DFT results

Sr2InNbO6 (space group P21/c), Li on Sr's site | r2SCAN with HSE06 band edges | full width at half maximum of the emission band at 300 K for electron capture at charge 0: 0.66 eV
Al$_3$NbZr$_4$ (space group C2/m, No. 12) | r2SCAN meta-GGA | EFG V$_{zz}$ (Nb): -1.29 ×10²¹ V/m² | asymmetry parameter η of the Nb EFG tensor: 0.66 | magnitude of the Nb quadrupole coupling constant: 9.96 MHz | position of the highest-frequency peak in the niobium NQR spectrum: 1.60 MHz
TiPd5Pt6 (space group Immm) | r2SCAN meta-GGA | reflectance at a wavelength of 450 nm: 68 % | reflectance at a wavelength of 550 nm: 71 % | reflectance at a wavelength of 633 nm: 72 % | reflectance at a wavelength of 650 nm: 72 %
La3Ni3Al2 (space group Pnma) | r2SCAN meta-GGA | occupation n_5d per La atom: 2.3 | La 5d-band center vs. E$_F$ (occupied states): -1.94 eV | occupation n_4f per La atom: 0.2 | La 4f-band center vs. E$_F$ (occupied states): -1.43 eV | occupation n_3d per Ni atom: 8.9 | Ni 3d-band center vs. E$_F$ (occupied states): -1.93 eV
CuRh$_2$Ni (space group P4mm, No. 99) | r2SCAN meta-GGA | Im ε$_{inter}$ at ħω = 3 eV: 14 | Im ε$_{inter}$ at ħω = 5 eV: 5.0
AlGa2As2Sb (space group P3m1) | SCAN | E$_f$: -0.29 eV per atom
Ta$_3$InS$_6$ (space group P6$_3$/mcm, No. 193) | r2SCAN meta-GGA | ω$_p$: 2.66 eV | RMS Fermi velocity: 3.83 ×10⁵ m/s | electrical resistivity times electron MFP: 26.9 ×10⁻¹⁶ Ω m² | ω$_p$,min: 0.97 eV | maximum plasma frequency: 3.19 eV | product of resistivity and electron mean free path along the most favourable axis: 18.6 ×10⁻¹⁶ Ω m²
Zn$_2$Ni$_3$ (space group Fdd2, No. 43) | r2SCAN meta-GGA | Ni 3d partial density of states at the Fermi level per eV per Ni atom: 0.77 | Zn 3d partial density of states at the Fermi level per eV per Zn atom: 0.014
GaZn$_4$Sr$_5$ (space group P4/mmm, No. 123) | r2SCAN meta-GGA | occupation n_3d per Zn atom: 10 | Zn 3d-band center vs. E$_F$ (occupied states): -7.20 eV | occupation n_4s per Ga atom: 1.7 | Ga 4s-band center vs. E$_F$ (occupied states): -5.63 eV | occupation n_4p per Ga atom: 2.8 | Ga 4p-band center vs. E$_F$ (occupied states): -1.05 eV
V$_2$BiRb$_3$O$_8$ (space group P$\bar{3}$m1, No. 164) | r2SCAN shifted to the HSE06 gap+SOC | real part of the refractive index at 589 nm with the electric field perpendicular to c: 2.03 | refractive index along the c axis at 589 nm: 2.04
Mg5HfTa2N8 (space group P-1) | HSEsol | calculated energy band gap: 1.91 eV
Nb$_5$Ge$_3$B (010) surface (space group Pnma, No. 62) | r2SCAN meta-GGA | work function Φ: 4.89 eV
Sc$_2$Pt$_2$O$_7$ (space group Fd$\bar{3}$m, No. 227), 600 K | r2SCAN meta-GGA | frequency below which phonons contribute 50% of κ$_L$ in 100 nm grains: 81 1/cm | frequency below which phonons contribute 90% of κ$_L$ in 100 nm grains: 195 1/cm
ErPtSb (space group F-43m), holes | HSE06 hybrid DFT | S at carrier concentration 1e+18 cm⁻³ and T = 300 K: 439 μV K⁻¹ | S at carrier concentration 1e+19 cm⁻³ and T = 300 K: 246 μV K⁻¹ | S at carrier concentration 1e+20 cm⁻³ and T = 300 K: 87 μV K⁻¹ | S at carrier concentration 1e+21 cm⁻³ and T = 300 K: 23 μV K⁻¹
RhMgF$_5$ (space group C2/c, No. 15) | r2SCAN meta-GGA (remark: has imaginary modes; without LO-TO splitting) | highest phonon wavenumber at q = 0 (without LO–TO splitting): 597 1/cm
C$_{14}$H$_{24}$N$_6$Rb$_2$ (space group P$\bar{1}$, No. 2) | r2SCAN+rVV10 | EFG V$_{zz}$ (Rb): 4.03 ×10²¹ V/m² | asymmetry parameter η of the Rb EFG tensor: 0.54 | magnitude of the Rb quadrupole coupling constant: 13.0 MHz | position of the highest-frequency peak in the rubidium NQR spectrum: 6.81 MHz
ZnAg$_4$ (space group R$\bar{3}$m, No. 166) | r2SCAN meta-GGA | spectral extent of optical hyperbolicity: 0.00 eV | mean imaginary part of the interband dielectric function from 800 to 2500 nm: 20
CuZn2AlSe4 (space group I-4) | r2SCAN meta-GGA | density ρ: 5.03 g/cc | decomposition energy (negative if stable): 2 meV per atom | cohesive energy of the solid: 3.37 eV per atom
beta-Si$_3$N$_4$, germanium incorporated on the silicon sublattice complexed with aluminum incorporated on the silicon sublattice | r2SCAN meta-GGA (remark: Al_Si–Ge_Si(-3) has rearranged away from the named sites; some electrons of Al_Si–Ge_Si(-3) may be the host's own) | metastable (3-/2-) level relative to the valence band maximum: 3.30 eV
junction between BiYO$_3$ and BaSnO$_3$ (substrate: BaSnO$_3$(001)) | a dielectric-dependent hybrid+SOC (remark: this method failed a lab check: barrier for electrons) | conduction-band offset (BaSnO$_3$ minus BiYO$_3$): -1.956 eV
Co9FeO20 (space group P-1) | r2SCAN+U+rVV10 shifted to the HSE06 gap | refractive index (589 nm, nearly ⊥ ab plane): 2.59 | 589 nm refractive index along an indicatrix axis inclined at 20° to a: 3.37 | refractive index at 589 nm for light polarized at 39° to b: 3.50
LaPaTe4 (space group P21/m) | r2SCAN+rVV10 | calculated energy band gap: 0.00 eV
SnIn$_9$Au$_5$ (space group Cm, No. 8), zinc incorporated on the gold sublattice (site 1 of 5), 1/15 substitution | HSE06 hybrid DFT | substitution energy: 0.86 eV
InAuCa$_2$ (space group P4/mmm, No. 123) | rev-vdW-DF2 (remark: doubtful) | average band velocity magnitude at E$_F$: 5.287 10⁵ m/s
podlesnoite (BaCa$_2$C$_2$O$_6$F$_2$), oxygen vacancy, 16h position, fractional coordinates 0.2, 0.16, 0.13 | r2SCAN with HSE06 band edges (remark: further charges may be stable) | (+/2+) level relative to the valence band maximum: 1.78 eV | (+/2+) level's depth below the conduction band minimum: 5.00 eV | (0/+) level relative to the valence band maximum: 2.63 eV | (0/+) level's depth below the conduction band minimum: 4.15 eV
Ba(110) on TaN-ended Ta2N(−12−11) (ε-Fe2N structure) | r2SCAN+rVV10 | work of interfacial separation per unit area: 1.62 J m-2 | work of adhesion W$_{ad}$ (at most 2γ_metal): 0.80 J m-2 | contact angle (CA): 0 ° | equilibrium interfacial distance d$_0$: 2.83 Å
ThNCl (space group P4/nmm, No. 129), n-type carriers | HSE06+SOC | S at carrier concentration 1e+18 cm⁻³ and T = 900 K: -575 μV K⁻¹ | S at carrier concentration 1e+19 cm⁻³ and T = 900 K: -377 μV K⁻¹ | S at carrier concentration 1e+20 cm⁻³ and T = 900 K: -190 μV K⁻¹
LiTaO3 (space group P-1), N substituting for O (site 2 of 3), 1 in 18 | r2SCAN0 | calculated E$_{LUMO}$ − E$_{HOMO}$: 3.661 eV | net magnetic moment of the simulation cell (spin only): 1 μ_B | largest on-site spin moment: 0.691 μ_B
BeTl$_2$F$_4$ (space group Pnma, No. 62) | r2SCAN meta-GGA | elastic stiffness constant C$_{44}$: 9.3 GPa | elastic stiffness constant C$_{55}$: 12.8 GPa | elastic stiffness constant C$_{66}$: 11.1 GPa
MoBiN$_3$ (space group Ama2, No. 40) | DFT (PBEsol) | average volume per atom: 15.3 Å³ per atom
Zn$_6$PtPd$_5$ (space group Immm, No. 71) | r2SCAN meta-GGA | mean imaginary part of the interband dielectric function from 800 to 2500 nm: 18
LiGeCl$_3$ (space group R3m, No. 160) | r2SCAN+rVV10 | ΔE$_{hull}$: 32 meV per atom | cohesive energy of the solid: 3.32 eV per atom | density ρ: 2.45 g/cc